Computed values

monoclinic Ac2 Ce1 Co1 O6 (P2$_1$/c) was studied in r2SCAN+U, where its nearest neighbours (Co–O) equals 2.14 Å, its nearest neighbours (Ce–O) equals 2.23 Å and its nearest neighbours (Ac–O) equals 2.50 Å.